Zr3C2 [P-3m1], +1.5% biaxial strain in the (11-20) plane, other dimensions held by DFT-HSE06 => lowest optical-branch frequency at the BZ center (negative for an imaginary mode) 116.6 1/cm
trigonal GeSi6C [P3m1] by DFT (LDA) => lowest optical-branch frequency at the BZ center (negative for an imaginary mode) 66.96 1/cm
monoclinic Pd4InGaAl4 [C2/m], -2% uniaxial strain along [001] by CHGNet 0.3.0 (machine-learned potential) (remark: doubtful: it relaxed to a cell whose proportions differ from the given one's by over 8%) => lowest optical-branch frequency at the BZ center (negative for an imaginary mode) 10.84 1/cm
Ag2SnS2Te [Imm2] by PET-OMat-S (machine-learned potential) => lowest optical-branch frequency at the BZ center (negative for an imaginary mode) 28.04 1/cm
tetragonal Ir2PtNi [I-4m2], +1.5% biaxial strain in the (001) plane by DFT-r2SCAN => lowest optical-branch frequency at the BZ center (negative for an imaginary mode) 136.3 1/cm
trigonal SnGe7C4 [P3m1], +0.5% uniaxial strain along [11-20] by PET-MAD-S 1.6 (machine-learned potential) => lowest optical-branch frequency at the BZ center (negative for an imaginary mode) 51.35 1/cm
rhombohedral Zr3Si4C7 [R3m] by MACE-MPA-0 (machine-learned potential) => lowest optical-branch frequency at the BZ center (negative for an imaginary mode) -64.47 1/cm
tetragonal Ga2AlP3 [I-4m2], +0.75% biaxial strain in the (001) plane by DFT-PBEsol => lowest optical-branch frequency at the BZ center (negative for an imaginary mode) 97.58 1/cm, mean κ_lat (T = 300 K) 43.38 W/m·K, 300 K lattice thermal conductivity (LTC) transverse to the c axis 47.02 W/m·K, average lattice thermal conductivity of the isotopically pure crystal at 300 K 44.55 W/m·K